DFT results

r2SCAN with HSE06 band edges predicts that Cu_Y in 2H-YCuO2 (space group No. 194) (remark: further charges may be stable) has a zero-phonon line (ZPL) for hole capture at q = -2 of 2.06 eV. r2SCAN gives Cr3Ru2HgGe (space group No. 129) a ΔH_f of 0.12 eV/atom. r2SCAN with HSE06 band edges predicts that Va_Ti in Cu2TiTe3 (space group No. 12) (in the growth that favours it most) has a formation energy ΔE_f with the Fermi level at the center of the bandgap of 0.89 eV. RPBE against the same mixture relaxed again predicts that CsRbAu2 (space group No. 166) (compare: mixture) has an E_RPBE(compound) − E_RPBE(competing-phase mixture) of -33 meV/atom. PBEsol gives BaRh2Sb2 (space group No. 139) (on the lattice of BaRh2As2) an electronic density of states near the Fermi level (within about 0.2 eV) of 0.471 states/eV per atom. r2SCAN+rVV10 predicts that K3Na3ScBr8 (space group No. 166) has a nearest-neighbour bond length d(Sc–Br) of 2.80 Å, a nearest-neighbour bond length d(Na–Br) of 2.96 Å and a nearest-neighbour bond length d(K–Br) of 3.21 Å. PBEsol predicts that TaW3Ru2 (space group No. 35) has a lowest optical phonon frequency at Γ (imaginary shown as negative) of -144.5 cm⁻¹. r2SCAN predicts that CaSc2Ga4 (space group No. 71) has a Drude plasma frequency of 3.42 eV, an rms electron group velocity at E_F of 3.94 ×10⁵ m/s, a ρ_0 × λ of 17.9 ×10⁻¹⁶ Ω m², a minimum plasma frequency of 2.35 eV, a max. plasma freq. of 4.54 eV and a resistivity scaling figure of merit ρλ for the best axis of 10.8 ×10⁻¹⁶ Ω m². HSE06 gives Ac6NpO12 (space group No. 148) a theoretical electronic band gap of 3.67 eV. r2SCAN predicts that La2YRh (space group No. 62) has an occupation n_4d per Rh atom of 8.3 and a Rh 4d-band center vs. E_F (occupied states) of -2.66 eV. r2SCAN predicts that NbPd14Au (space group No. 123) has a cell volume per atom of 15.2 Å³/atom. r2SCAN+D4 predicts that KLa3NiPtTe3 (space group No. 164) has a ΔH_f of -1.40 eV/atom. PET-OMat-S+D3(BJ) (machine-learned potential) gives Rb2TiCl4Br2 (space group No. 139) (+2.4% biaxial strain in the (001) plane) an energy relative to the unstrained structure of 1.700 meV/atom and an average in-plane stress (tensile positive) of 0.366 GPa. r2SCAN+U predicts that Ca2TiWO6 (space group No. 2) has an electron effective mass m_n* (density of states) of 1.1 mₑ, a CB effective density of states at 300 K of 2.7e+19 per cm³, an energy difference from the first conduction band to the next with the same spin of 0.35 eV, an effective mass of a hole (m*_h) of 3.5 mₑ, a hole density-of-states effective mass of 7.3 mₑ and a valence-band effective DOS at 300 K of 5e+20 per cm³. r2SCAN predicts that Hf2WFe5B2 (space group No. 127) has a N(E_F) with SOC of 0.09 per eV per atom and an atomisation energy per atom including spin-orbit effects of 5.75 eV/atom. HSE06 predicts that Ga on Cd's site next to Na on Cd's site in zinc-blende CdTe (space group F-43m) has a magnetic moment (q = 0) of 0 μ_B.